* Ni3P2 (C2/m, no. 12): r2SCAN E_f -0.44 eV per atom